Computed values

At the HSE06 level, Se_i^0 in Zn5S2SeTe2 (Cm, No. 8) (30-atom simulation cell, with respect to the elemental phases) shows an E_form of 1.9 eV. According to PET-OMAD-S (machine-learned potential), a neutral Pd-on-Pt antisite in La4PtPd3 (Pmm2) (32-atom cell, from the pure elements) (remark: doubtful: it relaxed to a cell whose proportions differ from the given one's by over 8%) has an E_form of 0.6 eV. According to r2SCAN+D3(BJ), Vac_Sr^0 (6-fold site) in VSr3Si2O8 (P-3m1, No. 164) (42-atom simulation cell, with respect to the elemental phases) (remark: doubtful: it includes the strain energy of another functional's geometry) has an E_form of 4.6 eV. According to MACE-MPA-0 (machine-learned potential), V_W^0 (site 2 of 3) in W3Ta2S9Se (R3m, No. 160) (45-atom simulation cell, with respect to the elemental phases) (remark: doubtful: it includes the strain energy of another functional's geometry) has an E_form of 4.8 eV. At the r²SCAN level, V_O^0 (next to 2 Ru) in Ru2CaBa3O9 (P6_3/mmc, No. 194) (30-atom simulation cell, with respect to the elemental phases) (remark: not the ground state; doubtful: the cells may be in different spin or electronic states, so their differences needn't come from the stated change) shows an E_form of 3.3 eV. At the PET-OMat-S (machine-learned potential) level, Y_Bi^0 in Bi2AuY (P4/mmm, No. 123) (32-atom simulation cell, with respect to the elemental phases) shows an E_form of -1.2 eV. According to r2SCAN+rVV10, a neutral Se vacancy in Bi3Se4 (R-3m) (site 6c at 0 0 0.29, Se-rich) (remark: ends as Bi on Se's site beside a vacancy of Bi) has an E_form of -0.2 eV. At the LDA level, Cu_i^0 in Mn2GeI6 (P-31m, No. 162) (27-atom simulation cell, with respect to the elemental phases) (remark: not the ground state; doubtful: it includes the strain energy of another functional's geometry) shows an E_form of 1.5 eV.